Q: What does r2SCAN+U+rVV10 give for Li8Fe4O11 [P1]?
A: The conventional cell volume (Z = 1) is 208.8 Å³.